C6H10S2 (P21/c); r2SCAN+D3(BJ); unit cell volume (72 atoms) 756.1 Å³